Compound  Symmetry  Case  Functional  Remark  Result
GaAuS2  R-3m  -  DD-r2SCANH  -  computed band gap 1.64 eV
TiAg2SrS4  I222  -  DFT-r2SCAN  -  elastic constant (C11) 85.5 GPa; elastic constant (C12) 40.7 GPa; elastic constant (C13) 37.9 GPa; elastic constant (C22) 56.8 GPa; elastic constant (C23) 33.7 GPa; elastic constant (C33) 61.7 GPa
Al16Fe3Sc4  P4/mmm  -  DFT-r2SCAN  -  states at the Fermi level per eV per atom of its element (Sc 3d) 0.46; states at the Fermi level per eV per atom of its element (Fe 3d) 0.86; states at the Fermi level per eV per atom of its element (Al 3p) 0.18
GaNi7Sb2  I4/mmm  -  DFT-r2SCAN  -  states at Fermi level with spin-orbit coupling 0.54 per eV per atom
C10H18N2O7Zn  P-1  -  r2SCAN+rVV10  -  bulk over shear modulus 2.84; longitudinal sound speed 4.64 km/s; transverse sound speed 2.27 km/s; mean sound speed 2.55 km/s; Debye temperature 370 K; minimum lattice thermal conductivity 1.2 W/(m K)
InNaP2Se6  P-31c  wavelength: 213, thickness: 1000, diameter: 30, bias: 2, gap: HSE06, bands: semilocal  AMSET (on r2SCAN's bands)  -  mobility of electrons in the photodiode 72.7 cm²/(V s); mobility of holes in the photodiode 4.5 cm²/(V s)
In2S5  C2/c  -  r2SCAN+rVV10  -  electron mass within layers 0.39 m_e; electron density of states mass 0.39 m_e; effective density of conduction states at 300 K 6e+18 per cm³; distance to the next conduction band 0.00 eV; hole mass 2.5 m_e; hole mass within layers 2.0 m_e
(-121)-oriented Tm2(C2O4)3·6H2O surface  P-1  terminated by TmC2O6H5 over CO3H, from the bulk band edges  DFT-HSE06  4f levels left out  surface electron affinity 3.09 eV
WNb3Si2C6  P3m1  -  r2SCAN+rVV10  -  density of states within about 0.4 eV of the Fermi level 0.401 states/eV per atom
CdPd2Y  P63/mmc  at a pressure of 9 GPa  DFT-HSE06  without LO-TO splitting  highest zone-center phonon frequency 197 cm-1
InGaAsSb  P4/mmm  at 0.5 GPa  BEEF-vdW  -  volume 24.9 Å³/atom
double perovskite NbCoSr2O6  Fm-3m  at a temperature of 300 K  r2SCAN+U  -  frequency below which heat is carried in 100 nm grains (50%) 149 cm-1; frequency below which heat is carried in 100 nm grains (90%) 373 cm-1